- Ni6SiTa [P4/mmm]: PET-OMat-S (machine-learned potential) conventional cell volume (8 atoms) 92.27 Å³
- CoGeTe [Pbca]: r²SCAN cell volume V (Z = 8) 426.0 Å³
- scheelite-type LuO4V [I4_1/a]: GGA-PBEsol volume of the conventional unit cell (Z = 4) 269.2 Å³, volume per atom 11.21 Å³
- BiRb3 [P6_3/mmc]: PET-OMat-S (machine-learned potential) volume of the unit cell (Z = 2) 431.7 Å³
- NTa [I4_1md]: PET-OMat-S (machine-learned potential) volume of the unit cell 87.66 Å³, number of formula units Z 4
- Ti2IrCo2PtAl2 [P-4m2]: N12 unit cell volume (8 atoms) 106.9 Å³
- O5V2 [P4_2/m]: r2SCAN+D4 unit cell volume 330.1 Å³, number of formula units Z 4
- AgCuS2 [P2_1/c]: GGA-PBE unit cell volume (8 atoms) 158.9 Å³